## ordered Ta<sub>0.5</sub>Nb<sub>0.5</sub>Se<sub>2</sub> (space group No. 187)
r2SCAN+rVV10 results
B/G ratio: 1.58
longitudinal wave velocity: 3.37 km s⁻¹
transverse wave speed c<sub>T</sub>: 1.98 km s⁻¹
mean acoustic wave velocity: 2.19 km s⁻¹
θ<sub>Debye</sub>: 232 K
minimum lattice thermal conductivity: 0.51 W m-1 K-1

## Ca11(CN2)2N6 (space group P42/mnm)
DFT (r2SCAN) results
B/G ratio: 2.39
longitudinal wave velocity: 6.63 km s⁻¹
transverse wave speed c<sub>T</sub>: 3.44 km s⁻¹
mean acoustic wave velocity: 3.85 km s⁻¹
θ<sub>Debye</sub>: 452 K
minimum lattice thermal conductivity: 1.2 W m-1 K-1

## PdCu<sub>5</sub> (space group No. 12)
DFT (r2SCAN) results
remark: metallic, and in good metals electrons carry most of the heat
B/G ratio: 3.12
longitudinal wave velocity: 4.96 km s⁻¹
transverse wave speed c<sub>T</sub>: 2.35 km s⁻¹
mean acoustic wave velocity: 2.64 km s⁻¹
θ<sub>Debye</sub>: 343 K
minimum lattice thermal conductivity: 1.0 W m-1 K-1

## BaMg<sub>5</sub>Pt<sub>2</sub> (space group No. 71)
DFT (r2SCAN) results
remark: metallic, and in good metals electrons carry most of the heat
B/G ratio: 2.05
longitudinal wave velocity: 3.68 km s⁻¹
transverse wave speed c<sub>T</sub>: 2.00 km s⁻¹
mean acoustic wave velocity: 2.23 km s⁻¹
θ<sub>Debye</sub>: 232 K
minimum lattice thermal conductivity: 0.52 W m-1 K-1

## CrMn<sub>2</sub>GeC (space group No. 140)
DFT (r2SCAN) results
remark: metallic, and in good metals electrons carry most of the heat
B/G ratio: 3.88
longitudinal wave velocity: 4.69 km s⁻¹
transverse wave speed c<sub>T</sub>: 2.06 km s⁻¹
mean acoustic wave velocity: 2.32 km s⁻¹
θ<sub>Debye</sub>: 303 K
minimum lattice thermal conductivity: 0.94 W m-1 K-1

## Sr<sub>2</sub>Zn<sub>4</sub>InGe<sub>3</sub> (space group No. 115)
DFT (r2SCAN) results
remark: metallic, and in good metals electrons carry most of the heat
B/G ratio: 1.79
longitudinal wave velocity: 4.20 km s⁻¹
transverse wave speed c<sub>T</sub>: 2.37 km s⁻¹
mean acoustic wave velocity: 2.64 km s⁻¹
θ<sub>Debye</sub>: 285 K
minimum lattice thermal conductivity: 0.65 W m-1 K-1

## silicon phosphide (space group No. 12)
r2SCAN+rVV10 results
B/G ratio: 1.39
longitudinal wave velocity: 5.36 km s⁻¹
transverse wave speed c<sub>T</sub>: 3.25 km s⁻¹
mean acoustic wave velocity: 3.59 km s⁻¹
θ<sub>Debye</sub>: 389 K
minimum lattice thermal conductivity: 0.87 W m-1 K-1

## HfSb (space group No. 63)
DFT (r2SCAN) results
remark: metallic, and in good metals electrons carry most of the heat
B/G ratio: 1.65
longitudinal wave velocity: 4.17 km s⁻¹
transverse wave speed c<sub>T</sub>: 2.42 km s⁻¹
mean acoustic wave velocity: 2.68 km s⁻¹
θ<sub>Debye</sub>: 281 K
minimum lattice thermal conductivity: 0.62 W m-1 K-1

## Y<sub>6</sub>AsP<sub>5</sub> (space group No. 12)
DFT (r2SCAN) results
remark: metallic, and in good metals electrons carry most of the heat
B/G ratio: 1.41
longitudinal wave velocity: 6.15 km s⁻¹
transverse wave speed c<sub>T</sub>: 3.72 km s⁻¹
mean acoustic wave velocity: 4.11 km s⁻¹
θ<sub>Debye</sub>: 429 K
minimum lattice thermal conductivity: 0.93 W m-1 K-1

## Ca<sub>2</sub>TaPt<sub>3</sub>Si<sub>4</sub> (space group No. 115)
DFT (r2SCAN) results
remark: metallic, and in good metals electrons carry most of the heat
B/G ratio: 2.93
longitudinal wave velocity: 4.70 km s⁻¹
transverse wave speed c<sub>T</sub>: 2.28 km s⁻¹
mean acoustic wave velocity: 2.56 km s⁻¹
θ<sub>Debye</sub>: 291 K
minimum lattice thermal conductivity: 0.75 W m-1 K-1

## La2CuGe3 (space group Fmmm)
DFT (r2SCAN) results
remark: metallic, and in good metals electrons carry most of the heat
B/G ratio: 1.43
longitudinal wave velocity: 4.84 km s⁻¹
transverse wave speed c<sub>T</sub>: 2.91 km s⁻¹
mean acoustic wave velocity: 3.22 km s⁻¹
θ<sub>Debye</sub>: 339 K
minimum lattice thermal conductivity: 0.74 W m-1 K-1

## Ti<sub>2</sub>Pt<sub>2</sub>InSb (space group No. 122)
DFT (r2SCAN) results
B/G ratio: 2.50
longitudinal wave velocity: 4.72 km s⁻¹
transverse wave speed c<sub>T</sub>: 2.41 km s⁻¹
mean acoustic wave velocity: 2.70 km s⁻¹
θ<sub>Debye</sub>: 297 K
minimum lattice thermal conductivity: 0.73 W m-1 K-1

## NdFe4Sb12 (space group Im-3)
DFT (r2SCAN) results
remark: metallic, and in good metals electrons carry most of the heat
B/G ratio: 1.27
longitudinal wave velocity: 4.46 km s⁻¹
transverse wave speed c<sub>T</sub>: 2.76 km s⁻¹
mean acoustic wave velocity: 3.05 km s⁻¹
θ<sub>Debye</sub>: 320 K
minimum lattice thermal conductivity: 0.69 W m-1 K-1

## Sc<sub>5</sub>Zr (space group No. 189)
DFT (r2SCAN) results
remark: metallic, and in good metals electrons carry most of the heat
B/G ratio: 1.71
longitudinal wave velocity: 5.54 km s⁻¹
transverse wave speed c<sub>T</sub>: 3.17 km s⁻¹
mean acoustic wave velocity: 3.53 km s⁻¹
θ<sub>Debye</sub>: 362 K
minimum lattice thermal conductivity: 0.78 W m-1 K-1

## TlCuPSe<sub>3</sub> (space group No. 14)
DFT (r2SCAN) results
B/G ratio: 2.49
longitudinal wave velocity: 2.49 km s⁻¹
transverse wave speed c<sub>T</sub>: 1.27 km s⁻¹
mean acoustic wave velocity: 1.43 km s⁻¹
θ<sub>Debye</sub>: 144 K
minimum lattice thermal conductivity: 0.32 W m-1 K-1

## MoPd2Ag (space group P4/mmm)
DFT (r2SCAN) results
remark: metallic, and in good metals electrons carry most of the heat
B/G ratio: 2.64
longitudinal wave velocity: 4.87 km s⁻¹
transverse wave speed c<sub>T</sub>: 2.44 km s⁻¹
mean acoustic wave velocity: 2.74 km s⁻¹
θ<sub>Debye</sub>: 327 K
minimum lattice thermal conductivity: 0.87 W m-1 K-1

## hexagonal GdPdAl
DFT (r2SCAN) results
remark: metallic, and in good metals electrons carry most of the heat
B/G ratio: 2.76
longitudinal wave velocity: 4.25 km s⁻¹
transverse wave speed c<sub>T</sub>: 2.10 km s⁻¹
mean acoustic wave velocity: 2.36 km s⁻¹
θ<sub>Debye</sub>: 258 K
minimum lattice thermal conductivity: 0.63 W m-1 K-1

## CsRb<sub>3</sub>Ag<sub>2</sub>Sb<sub>2</sub> (space group No. 6)
r2SCAN+rVV10 results
B/G ratio: 2.50
longitudinal wave velocity: 2.46 km s⁻¹
transverse wave speed c<sub>T</sub>: 1.25 km s⁻¹
mean acoustic wave velocity: 1.41 km s⁻¹
θ<sub>Debye</sub>: 125 K
minimum lattice thermal conductivity: 0.24 W m-1 K-1

## Pr6Mg23C (space group Fm-3m)
DFT (r2SCAN) results
remark: metallic, and in good metals electrons carry most of the heat
B/G ratio: 1.64
longitudinal wave velocity: 4.94 km s⁻¹
transverse wave speed c<sub>T</sub>: 2.86 km s⁻¹
mean acoustic wave velocity: 3.18 km s⁻¹
θ<sub>Debye</sub>: 323 K
minimum lattice thermal conductivity: 0.69 W m-1 K-1

## C<sub>10</sub>H<sub>8</sub>CdN<sub>2</sub>O<sub>2</sub>S<sub>2</sub> (space group No. 14)
r2SCAN+rVV10 results
B/G ratio: 2.75
longitudinal wave velocity: 3.41 km s⁻¹
transverse wave speed c<sub>T</sub>: 1.69 km s⁻¹
mean acoustic wave velocity: 1.89 km s⁻¹
θ<sub>Debye</sub>: 252 K
minimum lattice thermal conductivity: 0.75 W m-1 K-1

## TiCoIrZn (space group F-43m)
DFT (r2SCAN) results
remark: metallic, and in good metals electrons carry most of the heat
B/G ratio: 2.43
longitudinal wave velocity: 5.12 km s⁻¹
transverse wave speed c<sub>T</sub>: 2.64 km s⁻¹
mean acoustic wave velocity: 2.95 km s⁻¹
θ<sub>Debye</sub>: 371 K
minimum lattice thermal conductivity: 1.0 W m-1 K-1

## Nb<sub>2</sub>Ru<sub>3</sub>Si<sub>2</sub> (space group No. 160)
DFT (r2SCAN) results
B/G ratio: 2.30
longitudinal wave velocity: 6.66 km s⁻¹
transverse wave speed c<sub>T</sub>: 3.49 km s⁻¹
mean acoustic wave velocity: 3.91 km s⁻¹
θ<sub>Debye</sub>: 468 K
minimum lattice thermal conductivity: 1.2 W m-1 K-1

## YScMn<sub>2</sub>Si<sub>2</sub>C (space group No. 8)
DFT (r2SCAN) results
remark: metallic, and in good metals electrons carry most of the heat
B/G ratio: 1.51
longitudinal wave velocity: 6.43 km s⁻¹
transverse wave speed c<sub>T</sub>: 3.82 km s⁻¹
mean acoustic wave velocity: 4.23 km s⁻¹
θ<sub>Debye</sub>: 505 K
minimum lattice thermal conductivity: 1.3 W m-1 K-1

## Sr3PN (space group Pm-3m)
r2SCAN+rVV10 results
B/G ratio: 1.25
longitudinal wave velocity: 5.34 km s⁻¹
transverse wave speed c<sub>T</sub>: 3.32 km s⁻¹
mean acoustic wave velocity: 3.66 km s⁻¹
θ<sub>Debye</sub>: 370 K
minimum lattice thermal conductivity: 0.77 W m-1 K-1

## GaCrTe<sub>3</sub> (space group No. 62)
r2SCAN+rVV10 results
B/G ratio: 1.72
longitudinal wave velocity: 2.98 km s⁻¹
transverse wave speed c<sub>T</sub>: 1.71 km s⁻¹
mean acoustic wave velocity: 1.90 km s⁻¹
θ<sub>Debye</sub>: 183 K
minimum lattice thermal conductivity: 0.37 W m-1 K-1

## Hf<sub>4</sub>C<sub>2</sub>O (space group No. 12)
DFT (r2SCAN) results
remark: metallic, and in good metals electrons carry most of the heat
B/G ratio: 1.59
longitudinal wave velocity: 5.25 km s⁻¹
transverse wave speed c<sub>T</sub>: 3.07 km s⁻¹
mean acoustic wave velocity: 3.40 km s⁻¹
θ<sub>Debye</sub>: 422 K
minimum lattice thermal conductivity: 1.1 W m-1 K-1

## TaFe<sub>2</sub>B<sub>4</sub> (space group No. 71)
DFT (r2SCAN) results
remark: metallic, and in good metals electrons carry most of the heat
B/G ratio: 1.25
longitudinal wave velocity: 7.52 km s⁻¹
transverse wave speed c<sub>T</sub>: 4.69 km s⁻¹
mean acoustic wave velocity: 5.16 km s⁻¹
θ<sub>Debye</sub>: 749 K
minimum lattice thermal conductivity: 2.2 W m-1 K-1

## BaYON (space group No. 29)
DFT (r2SCAN) results
B/G ratio: 3.68
longitudinal wave velocity: 4.40 km s⁻¹
transverse wave speed c<sub>T</sub>: 1.97 km s⁻¹
mean acoustic wave velocity: 2.22 km s⁻¹
θ<sub>Debye</sub>: 239 K
minimum lattice thermal conductivity: 0.61 W m-1 K-1

## RbAuCl4 (space group C2/c)
r2SCAN+rVV10 results
B/G ratio: 2.68
longitudinal wave velocity: 2.36 km s⁻¹
transverse wave speed c<sub>T</sub>: 1.18 km s⁻¹
mean acoustic wave velocity: 1.32 km s⁻¹
θ<sub>Debye</sub>: 129 K
minimum lattice thermal conductivity: 0.28 W m-1 K-1

## C<sub>13</sub>H<sub>13</sub>N<sub>3</sub>O<sub>4</sub> (space group No. 7)
r2SCAN+rVV10 results
B/G ratio: 3.19
longitudinal wave velocity: 3.86 km s⁻¹
transverse wave speed c<sub>T</sub>: 1.81 km s⁻¹
mean acoustic wave velocity: 2.04 km s⁻¹
θ<sub>Debye</sub>: 292 K
minimum lattice thermal conductivity: 0.96 W m-1 K-1

## ilmenite-type zinc metastannate (space group No. 148)
DFT (r2SCAN) results
B/G ratio: 3.55
longitudinal wave velocity: 5.88 km s⁻¹
transverse wave speed c<sub>T</sub>: 2.66 km s⁻¹
mean acoustic wave velocity: 3.00 km s⁻¹
θ<sub>Debye</sub>: 397 K
minimum lattice thermal conductivity: 1.2 W m-1 K-1

## 6H-perovskite Ir2BiBa3O9
DFT (r2SCAN) results
B/G ratio: 2.73
longitudinal wave velocity: 4.66 km s⁻¹
transverse wave speed c<sub>T</sub>: 2.31 km s⁻¹
mean acoustic wave velocity: 2.59 km s⁻¹
θ<sub>Debye</sub>: 312 K
minimum lattice thermal conductivity: 0.85 W m-1 K-1